Simulation summary

AsCa₃Cl₃ [Pm-3m, no. 221], self-trapped electron
functional: r2SCAN+rVV10
remark: no self-trapped carrier was found
trapping energy: 0.00 eV

Ba₃O₁₈P₄V₂ [P-1, no. 2], self-trapped hole
functional: r²SCAN
trapping energy: 0.83 eV
level above valence band: 2.01 eV
distortion energy: 1.18 eV

defect chalcopyrite zinc aluminum telluride, self-trapped electron
functional: r2SCAN+rVV10
remark: no self-trapped carrier was found
trapping energy: 0.00 eV

Al₂Ga₃P₃S₃ [Pmm2, no. 25], self-trapped electron
functional: r²SCAN
remark: no self-trapped carrier was found
trapping energy: 0.00 eV

CuAu-ordered AlAs₂In, self-trapped electron
functional: r2SCAN+rVV10
remark: no self-trapped carrier was found
trapping energy: 0.00 eV

thorium nitride bromide [P4/nmm, no. 129], self-trapped electron
functional: r2SCAN+rVV10
remark: no self-trapped carrier was found
trapping energy: 0.00 eV

CaO₄Sr₃ [Cmmm, no. 65], self-trapped hole
functional: r²SCAN
trapping energy: 0.36 eV
level above valence band: 1.49 eV
distortion energy: 1.13 eV
hopping barrier: 0.06 eV